[r²SCAN+rVV10] KF(100) [Fm-3m]/AlGa3N4(010) [Cm] [wurtzite (11-20)]: interfacial work of separation = 1.05 J m⁻², minimum atom–atom distance between film and substrate = 1.82 angstrom, potential step due to the interface dipole = -3.44 eV
[r²SCAN+rVV10] FeRh(110) [Pm-3m]/LaZn(110) [Pm-3m]: interfacial work of separation = 3.03 J m⁻², minimum atom–atom distance between film and substrate = 2.54 angstrom, contact potential difference Φ(film) − Φ(substrate) = 1.55 eV
[r²SCAN+rVV10] NiAl(110) on CaO(001) (rock salt structure) (remark: this method failed a lab check: a work of adhesion's change between two substrates): interfacial work of separation = 1.00 J m⁻², adhesion work (no more than twice the surface energy of the metal) = 0.997 J m⁻², equilibrium contact angle = 120 deg
[r²SCAN+rVV10] AuSn(0001) [P63/mmc]/YGa2(0001) [P6/mmm], coincidence cell 3: interfacial work of separation = 3.71 J m⁻², minimum atom–atom distance between film and substrate = 2.94 angstrom, contact potential difference Φ(film) − Φ(substrate) = 0.971 eV
[r²SCAN+rVV10] HfO2(100) [Pca21]/CaGe2O5(100) [P-1]: interfacial work of separation = 1.32 J m⁻², minimum atom–atom distance between film and substrate = 1.88 angstrom, potential step due to the interface dipole = 0.37 eV
[r²SCAN+rVV10] Cu(111) deposited on Pt-terminated PtCoO2(0001) (delafossite type) (remark: this method failed its lab check): interfacial work of separation = 5.00 J m⁻², adhesion work (no more than twice the surface energy of the metal) = 3.71 J m⁻², equilibrium contact angle = 0 deg
[r²SCAN+rVV10] P63/mmc Nb2AlC(0001) on F-43m AlAs(110) (remark: this method failed a lab check: work of separation): interfacial work of separation = 2.92 J m⁻²
[r²SCAN+rVV10] CuMnAs(001) [P4/nmm]/BaO2(001) [I4/mmm] (remark: this method failed a lab check: work of separation): interfacial work of separation = 2.39 J m⁻²
[r²SCAN+rVV10] Pm-3m BaMoO3(110) on P-3m1 Ta2C(01-11): interfacial work of separation = 2.39 J m⁻², minimum atom–atom distance between film and substrate = 2.02 angstrom, contact potential difference Φ(film) − Φ(substrate) = -0.91 eV
[r²SCAN+rVV10] PbTiO3(110) [Pm-3m]/BP(110) [F-43m]: interfacial work of separation = 1.74 J m⁻², minimum atom–atom distance between film and substrate = 1.42 angstrom, potential step due to the interface dipole = -1.75 eV
[r²SCAN+rVV10] Si3Ge(110) [P-4m2] [diamond structure (100)]/Gd3BiO3(100) [C2/m]: interfacial work of separation = 1.12 J m⁻², minimum atom–atom distance between film and substrate = 2.70 angstrom, potential step due to the interface dipole = 1.65 eV
[r²SCAN+rVV10] Au(111) deposited on TiSi(110) (FeB type): interfacial work of separation = 2.43 J m⁻², adhesion work (no more than twice the surface energy of the metal) = 2.43 J m⁻², equilibrium contact angle = 10 deg, equilibrium interfacial distance d0 = 1.73 angstrom
[r²SCAN+rVV10] TaN(10-10) [P-6m2]/BaSiO3(001) [P212121] (remark: this method failed a lab check: work of separation): interfacial work of separation = 0.93 J m⁻²
[r²SCAN+rVV10] RuO2(100) [P42/mnm]/Ba2ZnN2(001) [I4/mmm] (remark: this method failed a lab check: work of separation): interfacial work of separation = 1.26 J m⁻²
[r²SCAN+rVV10] TaO2(110) [P42/mnm]/Nb5Te4(110) [I4/m]: interfacial work of separation = 0.72 J m⁻², minimum atom–atom distance between film and substrate = 2.16 angstrom, contact potential difference Φ(film) − Φ(substrate) = -0.58 eV
[r²SCAN+rVV10] Ba2NF(10-14) [R-3m]/BN(100) [F-43m]: interfacial work of separation = 2.25 J m⁻², minimum atom–atom distance between film and substrate = 1.43 angstrom, potential step due to the interface dipole = -2.42 eV